formula & space group & method & remark & result \\
\hline
tetragonal PtPd$_3$Ca$_4$ & P4/mmm & r2SCAN meta-GGA & - & unit-cell volume 170.5 Å³; number of formula units Z 1; volume per atom 21.31 Å³ \\
monoclinic La$_5$O$_2$NS$_4$ & C2/m & HSE06 hybrid DFT & - & cell volume 1056 Å³; number of atoms in the cell 48; volume per atom 22.01 Å³ \\
rhombohedral magnesium germanium nitride & R$\bar{3}$m & r2SCAN meta-GGA & - & unit cell volume (hexagonal axes, Z = 3) 112.9 Å³ \\
MoSi2-type PdZr$_2$ & I4/mmm & EAM (force field) & - & unit cell volume 126.0 Å³; number of formula units Z 2 \\
tetragonal GeFe$_2$O$_4$ & I$\bar{4}$2m & PET-OMat-S (machine-learned potential) & not the ground state; doubtful: it relaxed to a cell whose proportions differ from the given one's by over 8% & unit cell volume 200.6 Å³; number of atoms in the cell 14; volume per atom 14.33 Å³ \\
Sn5PbS2Se2Te2 & Amm2 & r2SCAN+SOC & - & volume of the conventional unit cell 695.2 Å³; number of atoms in the cell 24 \\
tetragonal SnNi$_2$Sc$_5$ & I4/mcm & r2SCAN meta-GGA & - & unit cell volume (Z = 4) 642.6 Å³ \\
trigonal AgRbCl$_2$ & P$\bar{3}$m1 & DFT (PBE) & - & unit cell volume (4 atoms) 113.9 Å³ \\
monoclinic VHfTi$_2$O$_8$ & Pm & DFT (PBE) & - & cell volume V 211.6 Å³; number of formula units Z 1 \\
tetragonal VTa$_2$C$_3$ & I4/mmm & PET-OMat-S (machine-learned potential) & - & unit cell volume 127.7 Å³; number of formula units Z 2 \\
orthorhombic VCs$_2$I$_5$ & Fmm2 & r2SCAN+U+rVV10 & - & cell volume V (32 atoms) 1505 Å³ \\
Cd2Zn5Se7 & R3m & DFT (PBEsol) & - & volume of the conventional unit cell (hexagonal axes) 1005 Å³; number of atoms in the cell 42 \\
monoclinic Ca$_2$CuP$_2$O$_8$ & C2/m & r2SCAN+U & - & conventional cell volume 333.3 Å³; number of atoms in the cell 26 \\
TaMo2S2Se4 & P3m1 & vdW-DF3-opt1 & - & unit cell volume 176.6 Å³; number of formula units Z 1; volume per atom 19.62 Å³ \\
BaAuGa3 & I4mm & r2SCAN meta-GGA & - & unit cell volume 226.1 Å³; number of atoms in the cell 10 \\
tetragonal Ti$_2$CN & P4/mmm & DFT-LDA & - & conventional cell volume (Z = 1) 37.47 Å³; volume per atom 9.367 Å³ \\